| Formula | Symmetry | System | Method | Remark | Result | expt. |
|---|---|---|---|---|---|---|
| α-ZrSi | Pnma | - | r2SCAN | - | volumetric mass density 5.61 g/cm³; energy above the lowest-energy combination of other phases -102 meV/atom; E_coh per atom 6.16 eV/atom; density of states at the Fermi energy 0.22 per eV per atom | density 5.65 g/cm³ (FeB type, x-ray) |
| WCl2F3 | Cm | - | r2SCAN+U+rVV10 | - | average volume per atom 20.1 Å³ per atom | - |
| CrCl2 | P-4m2 | - | r2SCAN+rVV10 | - | layer exfoliation energy 15.4 meV/Å^2 | - |
| Ta3NbN4 | C2 | - | GW (G0W0 from PBE) | - | calculated E_gap 0.69 eV | - |
| MoCoP2 | P63/mmc | - | PBEsol with the coupling to phonons | - | Sommerfeld coefficient 6.52 mJ/(mol K²) | - |
| Tl3Sb | I4/mmm | - | r2SCAN | - | net magnetization 0.00 μB per atom | - |
| ordered Si0.75Ge0.25O2 | C2 | neutral O-site vacancy (V_O) (site 2 of 4), 24 atoms per supercell, pure elements as reference | optB86b-vdW | doubtful: it includes the strain energy of another functional's geometry | E_f 5.24 eV | - |
| chalcopyrite AgInTe2 | - | - | r2SCAN+rVV10 | - | volumetric mass density 5.93 g/cm³; energy above the lowest-energy combination of other phases -20 meV/atom; E_coh per atom 3.03 eV/atom | density 6.12 g/cm³ (chalcopyrite, X-ray), cohesive energy 2.68 eV per atom (heat of atomization) |